Calculated properties

According to GW (G0W0@r2SCAN), BaSrInTaO<sub>6</sub> [I-4, #82] (start: r²SCAN) has a calculated bandgap energy of 6.37 eV.
According to DFT-r2SCAN, the (100) surface plane of antiperovskite Nd<sub>3</sub>InC has a surface energy of 0.94 J/m2.